Simulation summary

CoNi7 [Fm-3m]
functional: PBEsol
lowest Γ-point phonon frequency excluding acoustic modes (imaginary reported as negative): 148.3 cm-1

Rb2TlFeF6 [P2_1/c]
functional: r²SCAN+U
TN: 4.3 K
molecular-field ordering temperature: 7.4 K
Curie–Weiss temperature: -12 K
magnon bandwidth: 0.98 meV